Simulation summary

compound & space group & functional & result \\
\hline
SrAg2S2 & P-3m1 & PET-OMAD-S (machine-learned potential) & absolute entropy at 298.15 K 202.50 J/(mol K) \\
HfRuIrGa & F-43m, no. 216 & DFT-PBEsol & lowest optical phonon frequency at Γ (imaginary shown as negative) 169.7 cm^-1; coefficient of linear expansion at 300 K averaged over the three principal axes 7.106 ppm/°C; mode-averaged Grüneisen parameter at T = 300 K 1.918; isobaric heat capacity at 300 K 96.08 J/(mol K); absolute entropy at 298.15 K 133.04 J/(mol K) \\
NiIn in which Zn and Al respectively replace 4 of 12 Ni and 1 of 12 In atoms & - & DFT-r2SCAN & relative volume of formation -5.07 %; formation energy (E_form) -0.198 eV/atom; E_hull (compound itself excluded from the hull) 0.040 eV/atom \\
BaBi2O6 & P-31m, no. 162 & r2SCAN, harmonic, at constant volume & lattice specific heat at 298 K in the harmonic approximation (r2SCAN) 180.9 J/(mol K) \\
TaNbPt & Fmm2 & DFT-r2SCAN & energy above the ground-state hull 83 meV atom⁻¹; cohesive energy (E_coh) 7.15 eV atom⁻¹; electronic DOS g(EF) 0.75 per eV per atom; unenhanced Sommerfeld coefficient γ 5.31 mJ/(mol K²); crystallographic density Dx 15.38 g/cm³; DFT+SOC formation energy -0.459 eV atom⁻¹ \\
Mg9Si5 & P63/m & DFT-r2SCAN & phonon entropy at 50 K 20 J/(mol K); phonon entropy at 100 K 92 J/(mol K); phonon entropy at 200 K 253 J/(mol K); phonon entropy at 298 K 374 J/(mol K); phonon entropy at 600 K 605 J/(mol K); phonon entropy at 1000 K 780 J/(mol K) \\
NbZr2Zn3 & P4/mmm, no. 123 & PBEsol+DMFT & Sommerfeld parameter γ 9.744 mJ/(mol K²) \\
BaIrCu2 & R3m, no. 160 & DFT-r2SCAN & energy above the ground-state hull 71 meV atom⁻¹; cohesive energy (E_coh) 4.33 eV atom⁻¹; electronic DOS g(EF) 0.42 per eV per atom; unenhanced Sommerfeld coefficient γ 3.96 mJ/(mol K²); crystallographic density Dx 8.64 g/cm³; DFT+SOC formation energy -0.083 eV atom⁻¹ \\
CuAgIn & Pnma, no. 62 & DFT-r2SCAN & energy above the ground-state hull 72 meV atom⁻¹; cohesive energy (E_coh) 3.03 eV atom⁻¹; electronic DOS g(EF) 0.22 per eV per atom; unenhanced Sommerfeld coefficient γ 1.59 mJ/(mol K²); crystallographic density Dx 9.37 g/cm³ \\
TlNdMo2O8 & P4/nnc, no. 126 & DFT-r2SCAN & phonon entropy at 50 K 46 J/(mol K); phonon entropy at 100 K 112 J/(mol K); phonon entropy at 200 K 224 J/(mol K); phonon entropy at 298 K 310 J/(mol K); phonon entropy at 600 K 487 J/(mol K); phonon entropy at 1000 K 632 J/(mol K) \\
AuAlSiO4 & R3c, no. 161 & a learned potential, harmonic, at constant volume, without any electrons' part, on a structure that the potential relaxed and DFT didn't & constant-volume heat capacity CV at 298 K (MLIP, harmonic approximation) 117.6 J/(mol K) \\
CaTiIr2 & P4/mmm, no. 123 & DFT-r2SCAN & energy above the ground-state hull 33 meV atom⁻¹; cohesive energy (E_coh) 5.96 eV atom⁻¹; electronic DOS g(EF) 0.35 per eV per atom; unenhanced Sommerfeld coefficient γ 3.28 mJ/(mol K²); crystallographic density Dx 11.48 g/cm³; DFT+SOC formation energy -0.689 eV atom⁻¹ \\